DFT results

r2SCAN+rVV10 with independent particles and HSE06's gap run on CrBiSb14Te24 (Cm), gap: HSE06, wavelength: 589, thickness: 500 finished: spread in the absorption edge across light polarizations = 0.02 eV, absorption coefficient at 589 nm = 103.92 per μm, photovoltaic efficiency limit for an absorber thickness of 500 nm = 10.3 %, independent-particle electronic dielectric constant = 33.24
r2SCAN+rVV10 with independent particles and HSE06's gap run on Cd17Ge2Te17 (Pmm2), gap: HSE06, wavelength: 589, thickness: 500 finished: spread in the absorption edge across light polarizations = 0.27 eV, absorption coefficient at 589 nm = 6.37 per μm, photovoltaic efficiency limit for an absorber thickness of 500 nm = 26.4 %, independent-particle electronic dielectric constant = 7.98